BaGa2SiS6 (P1), electrons; r²SCAN+SOC; Seebeck coefficient at 300 K (doping 1e+18 per cm³) -416 μV/K; Seebeck coefficient at 300 K (doping 1e+19 per cm³) -225 μV/K; Seebeck coefficient at 300 K (doping 1e+20 per cm³) -80 μV/K; Seebeck coefficient at 300 K (doping 1e+21 per cm³) -45 μV/K